First-principles data

r2SCAN gives MgCrO4 (C2/m) (remark: without LO-TO splitting) a highest zone-center phonon frequency of 1029 cm⁻¹.
r2SCAN gives Mg3(AsO4)2 (P21/c) (remark: without LO-TO splitting) a highest zone-center phonon frequency of 933 cm⁻¹.
HISS gives orthorhombic TiRh2 (Cmmm) (remark: without LO-TO splitting) a highest zone-center phonon frequency of 296 cm⁻¹.
PET-MAD-S 1.6 (machine-learned potential) predicts that triclinic AgCuCdSnSeS3 (P1) (biaxially strained by +3% in the (010) plane) (remark: without LO-TO splitting) has a highest zone-center phonon frequency of 296 cm⁻¹.
r2SCAN predicts that monoclinic CsAuZrF6 (C2) (remark: without LO-TO splitting) has a highest zone-center phonon frequency of 575 cm⁻¹.
N12 gives tetragonal TiPt4Al3 (I4/mmm) (remark: without LO-TO splitting) a highest zone-center phonon frequency of 376 cm⁻¹.
GFN1-xTB (tight binding) predicts that ZrNbMo2S8 (P-6m2) (remark: doubtful: it relaxed to a cell whose proportions differ from the given one's by over 8%; without LO-TO splitting) has a highest zone-center phonon frequency of 382 cm⁻¹.
PBEsol+D3(BJ)-ATM gives cubic LiTaIrAl (F-43m) (remark: without LO-TO splitting) a highest zone-center phonon frequency of 470 cm⁻¹.